Calculated properties

| Compound | Symmetry | Case | Functional | Remark | Defect formation enthalpy with the Fermi energy at midgap [eV] |
|---|---|---|---|---|---|
| ordered CaSe$_{0.2}$S$_{0.8}$ | C2/m | La on the Ca site, lattice site 2a (0 0 0), growth environment most favourable for its incorporation | r2SCAN with HSE06 band edges | - | -0.75 |
| HgBeSe$_{2}$ | Pna2$_{1}$ | Pm on the Hg site, at the defect's most favorable μ limit | r2SCAN with HSE06 band edges | - | 1.27 |
| chalcopyrite Ga2AsP | I-42d | As vacancy, in the growth that favours it most | r2SCAN with HSE06 band edges | further charges may be stable | 2.76 |
| Mg$_{2}$ZnO$_{3}$ | P$\bar{3}$m1 | Zn-site vacancy, at the defect's most favorable μ limit | r2SCAN with HSE06 band edges | - | 0.74 |
| cadmium silicon phosphide chalcopyrite | - | As on the Si site, at the defect's most favorable μ limit | r2SCAN with HSE06 band edges | - | 1.11 |
| BiScO$_{3}$ (bismuth scandate) | R3c | Bi-on-Sc antisite defect, at the defect's most favorable μ limit | r2SCAN with HSE06 band edges | further charges may be stable | 0.81 |
| KNdS$_{2}$ | R$\bar{3}$m | H in an interstitial position, at the defect's most favorable μ limit | r2SCAN+rVV10 with HSE06 band edges | - | 1.44 |
| CuAlS2 | P-4m2 | interstitial S, in the growth that favours it most | r2SCAN with HSE06 band edges | further charges may be stable | 2.56 |
| La$_{2}$O$_{2}$(O$_{2}$) | C2/m | Cl on the O site, Wyckoff 4i, x = 0.43, y = 0, z = 0.57, at equilibrium with the decomposition phases | r2SCAN with HSE06 band edges | - | 1.26 |
| 1T-platinum disulfide | - | Li in an interstitial position, at the defect's most favorable μ limit | r2SCAN+rVV10 with HSE06 band edges | - | 0.55 |
| ordered In$_{0.5}$Al$_{0.5}$N | Pna2$_{1}$ | N-on-In antisite defect, chemical potentials set by the host's decomposition products | r2SCAN with HSE06 band edges | - | 6.78 |
| ordered In$_{0.125}$Ga$_{0.875}$N | Cm | C on the N site, 2a site (0.69, 0, 0.0), in equilibrium with the host's decomposition products | r2SCAN with HSE06 band edges | further charges may be stable | 2.96 |
| Sr$_{2}$(CN$_{2}$)Cl$_{2}$ | C2/m | interstitial Sr, at the defect's most favorable μ limit | r2SCAN with HSE06 band edges | further charges may be stable | 0.53 |
| BaAgSF | P4/nmm | Cl on the S site, at the defect's most favorable μ limit | r2SCAN with HSE06 band edges | further charges may be stable | 1.22 |
| Ba$_{2}$GaNbO$_{6}$ | Fm$\bar{3}$m | Ba-site vacancy, at the defect's most favorable μ limit | r2SCAN with HSE06 band edges | - | 1.40 |
| O1-nickel dioxide | P$\bar{3}$m1 | C on the O site, chemical potentials set by the host's decomposition products | r2SCAN+rVV10 with HSE06 band edges | further charges may be stable | 9.75 |
| Y$_{4}$Hf$_{3}$O$_{12}$ | P$\bar{1}$ | Cl on the O site, 2i site at (0.48, 0.12, 0.41), under the growth conditions most favorable for the defect | r2SCAN with HSE06 band edges | - | 0.81 |
| RhSbP | P2$_{1}$/c | Si on the P site, at the defect's most favorable μ limit | r2SCAN with HSE06 band edges | - | 0.72 |
| GeSb4Se7 | P-3m1 | Se vacancy, site 2d at 1/3 2/3 0.65, in the growth that favours it most | r2SCAN+rVV10 with HSE06 band edges | further charges may be stable | 1.00 |
| Cu$_{2}$ZnSiS$_{4}$ (copper zinc silicon sulfide) | Pc | Cu-site vacancy, lattice site 2a (0 0.15 0), growth environment most favourable for its incorporation | r2SCAN with HSE06 band edges | - | -0.38 |
| NaNdTiO$_{4}$ | P4/nmm | Mg on the Na site, at the defect's most favorable μ limit | r2SCAN with HSE06 band edges | further charges may be stable; The perfect crystal gains by a distortion that a defect or a carrier set off in another calculation, so it is probably unstable at 0 K, and these numbers are for the undistorted form | -0.60 |
| CaAl$_{2}$Te$_{4}$ | P4/nbm | Al-site vacancy, 2d (0.75, 0.25, 0.5), growth limit minimizing the defect's ΔH$_{f}$ | r2SCAN+rVV10 with HSE06 band edges | further charges may be stable | 1.63 |
| La$_{2}$NBr$_{2}$F | Ibam | Zr on the La site, at the defect's most favorable μ limit | r2SCAN with HSE06 band edges | further charges may be stable | 0.96 |
| stannite Cu2CdSnSe4 | I-42m | F on Se's site, in the growth that favours it most | r2SCAN with HSE06 band edges | further charges may be stable | 1.04 |
| ordered ZnSe$_{0.25}$S$_{0.75}$ | R3m | Ni on the Zn site, lattice site 3a (0 0 0), growth environment most favourable for its incorporation | r2SCAN with HSE06 band edges | - | 0.28 |
| ordered Ge$_{0.3125}$Si$_{0.6875}$ | P1 | H in an interstitial position, at the defect's most favorable μ limit | r2SCAN with HSE06 band edges | - | 2.18 |
| monoclinic ZrO2 | P21/c | In on Zr's site, in the growth that favours it most | r2SCAN with HSE06 band edges | further charges may be stable | 0.40 |
| Al$_{2}$CS | I$\bar{4}$2d | C-on-S antisite defect, at the defect's most favorable μ limit | r2SCAN with HSE06 band edges | further charges may be stable | 3.23 |
| cubic SrTiO3 | Pm-3m | interstitial O, in the growth that favours it most | r2SCAN with HSE06 band edges | further charges may be stable; The perfect crystal gains by a distortion that a defect or a carrier set off in another calculation, so it is probably unstable at 0 K, and these numbers are for the undistorted form | 2.72 |
| CoGeTe | Pbca | Se on the Te site, at the defect's most favorable μ limit | r2SCAN with HSE06 band edges | - | 0.24 |
| K2NiF4-type Sr$_{2}$HfO$_{4}$ | - | Li on the Sr site, at the defect's most favorable μ limit | r2SCAN with HSE06 band edges | The perfect crystal gains by a distortion that a defect or a carrier set off in another calculation, so it is probably unstable at 0 K, and these numbers are for the undistorted form | 0.29 |
| Sr$_{9}$Cu$_{2}$Zn$_{4}$O$_{14}$ | C2/m | Zn-site vacancy, 4i site at (0.39, 0, 0.8), under the growth conditions most favorable for the defect | r2SCAN with HSE06 band edges | further charges may be stable | 2.29 |